[r2SCAN] La2Ni2Au in Cmmm: bulk modulus = 79 GPa
[r2SCAN] Na2Ba6Nb2O9(PO4)2 in P-3m1: bulk modulus = 89 GPa
[r2SCAN] Sr2SiS8O28 in P21/c: bulk modulus = 24 GPa
[r2SCAN+rVV10] Cu2PS5 in P1: bulk modulus = 32 GPa
[r2SCAN] Pd5Au4 in C2/m: bulk modulus = 170 GPa
[r2SCAN] Ni3CoSe4 in P-43m: bulk modulus = 52 GPa
[r2SCAN] L21 Ni2HfAl: bulk modulus = 174 GPa
[r2SCAN] Ca2RuRh3Si4 in P-4m2: bulk modulus = 129 GPa
[PET-OMat-S (machine-learned potential)] Ca2AgIn in P4/mmm: bulk modulus = 35 GPa
[r2SCAN] GaAlO3 in C2/m: bulk modulus = 194 GPa
[PBEsol+U] CaNiF6 in R-3: bulk modulus = 54 GPa
[r2SCAN] Pt5ZnAl2 in Cmmm: bulk modulus = 224 GPa
[r2SCAN+rVV10] Cu2ReBr6 in P21/c: bulk modulus = 36 GPa
[r2SCAN] La2Mo2O9 (LAMOX) in P1: bulk modulus = 64 GPa
[r2SCAN+rVV10] TlTbTe2 in R-3m: bulk modulus = 36 GPa
[r2SCAN+rVV10] Ca2AuP in P21/m: bulk modulus = 60 GPa
[r2SCAN] WC-type HfS in P-6m2: bulk modulus = 160 GPa
[r2SCAN] ScZr3N in Pm-3m: bulk modulus = 128 GPa
[PBEsol] La3CSb in Pm-3m: bulk modulus = 69 GPa
[r2SCAN+rVV10] Hf2SiAs3 in P-4m2: bulk modulus = 127 GPa
[r2SCAN] Cu2AsS3 in Cc: bulk modulus = 57 GPa
[r2SCAN] Ti3Fe2Ru in P4/mmm: bulk modulus = 161 GPa
[PET-MAD-S 1.6 (machine-learned potential)] GeGa2S4 in C2/m: bulk modulus = 20 GPa
[r2SCAN+U] Sc2GaVO6 in R3: bulk modulus = 198 GPa
[r2SCAN] Hf3Pd3Sb4 in I-43d: bulk modulus = 128 GPa
[MACE-MPA-0 (machine-learned potential)] Zr2CoPtCu2Ga2 in P-4m2 (remark: doubtful: it relaxed to a cell whose proportions differ from the given one's by over 8%): bulk modulus = 154 GPa
[r2SCAN] Lu2Ir5InB2 in Cmmm: bulk modulus = 201 GPa
[r2SCAN] CaSc4Ga5 in P4/mmm: bulk modulus = 71 GPa
[r2SCAN] SrTiTeO6 in P312: bulk modulus = 103 GPa
[r2SCAN] SrCa in Pmmn: bulk modulus = 14 GPa
[r2SCAN] Ti2V2O9 in C2/c: bulk modulus = 155 GPa
[PBEsol] YSc2Au3 in P4/mmm: bulk modulus = 109 GPa